First-principles data

- Fe3GaSi2 in P-3m1: DFT (r2SCAN) magnetic moment per formula unit 0.00 μB
- Tl3CuBr5 in C2/c: DFT (r2SCAN) magnetic moment per formula unit 1.00 μB
- schafarzikite-type CoAs2O4: r2SCAN+U magnetic moment per formula unit 0.00 μB
- TiMnO4 in P2/c: PBEsol+U (remark: not the ground state) magnetic moment per formula unit 3.0 μB